Compound	Symmetry	Functional	Wulff-averaged surface energy from slabs optimized by a machine learning interatomic potential without DFT relaxation [J/m²]	Relative area of the predominant {hkl} family on the equilibrium crystal shape (ECS), from MLIP-optimized slabs without DFT reoptimization [%]	Equilibrium crystal shape (ECS) flatness (slabs relaxed by ML potential, not DFT)	Elongation of the equilibrium crystal shape from slabs relaxed with a machine-learned potential rather than DFT	Wulff shape sphericity (MLIP-relaxed slabs, no DFT relaxation)
Hf5BN3	No. 166	a learned potential, on slabs that it relaxed and DFT didn't	2.07	80	1.02	1	0.87
La3Fe5O12 garnet	-	a learned potential, on slabs that it relaxed and DFT didn't	1.48	32	1	1	0.97